With r2SCAN with independent particles and HSE06's gap, we obtain for Zn3Ge2Te5 (space group R3m) a spread of the onset of absorption between polarisations of 0.14 eV, an electronic permittivity by independent particles of 13.88, a limiting solar efficiency of a film 30 nm thick of 22.2 % and an absorption coefficient at 589 nm of 24.72 per μm.

Calculations on AlPtTi2 (space group P4/mmm) with r²SCAN yield a formation energy of -0.8 eV per atom.

Calculations on BiRh2La (space group Pnma) with r²SCAN yield a mean Bader charge (La) of 1.44 e, a mean Bader charge (Rh) of -0.67 e and a mean Bader charge (Bi) of -0.11 e.

With r²SCAN, we obtain for Mn3CoIr12 (space group P4/mmm) a mean Bader basin volume (Mn) of 8.9 Å³, a mean Bader basin volume (Co) of 9.3 Å³ and a mean Bader basin volume (Ir) of 15.4 Å³.

Calculations on CuBSSe (space group I2_12_12_1) with GGA-PBEsol yield an elastic Debye temperature of 452.6 K.

With SG4, we obtain for BaNa4As2 (space group R-3m) an electron effective mass of 0.08 electron masses.

Calculations on Fr4CdBi2 (space group R-3m) with r2SCAN+rVV10 yield an electron density of states mass of 0.19 m_e, an effective density of conduction states at 300 K of 2.2e+18 per cm³, a distance to the next conduction band of 1.41 eV, a hole mass of 1.1 m_e, a hole density of states mass of 2.3 m_e and an effective density of valence states at 300 K of 8.8e+19 per cm³.

Calculations on Ge7Si25 (space group P1) with r²SCAN (remark: signs depend on the cell's orientation) yield a piezoelectric strain coefficient (d21) of 0.0 pC/N, a piezoelectric strain coefficient (d22) of 0.0 pC/N, a piezoelectric strain coefficient (d23) of 0.0 pC/N, a piezoelectric strain coefficient (d24) of 0.0 pC/N, a piezoelectric strain coefficient (d25) of 0.0 pC/N and a piezoelectric strain coefficient (d26) of 0.0 pC/N.

Calculations on ScSr2F7 (space group P2_1/c) with r²SCAN yield an elastic constant (C46) of 2.1 GPa.

With r2SCAN+rVV10, we obtain for BaSb2O4 (space group C2/m) (temperature: 300 K) a lattice thermal conductivity (a) of 0.92 W/(m K), a lattice thermal conductivity (b) of 6.6 W/(m K) and a lattice thermal conductivity (c) of 1.4 W/(m K).

With r²SCAN, we obtain for ScNaS2 (space group R-3m) a mean Bader charge (Na) of 0.86 e, a mean Bader charge (Sc) of 1.89 e and a mean Bader charge (S) of -1.38 e.

Calculations on electrons in Ba4ZrTi3O12 (space group I4mm) with r2SCAN+SOC yield a highest power factor over relaxation time (300 K) of 8.3 ×10¹⁰ W/(m K² s), a highest power factor over relaxation time (600 K) of 30 ×10¹⁰ W/(m K² s) and a highest power factor over relaxation time (900 K) of 57 ×10¹⁰ W/(m K² s).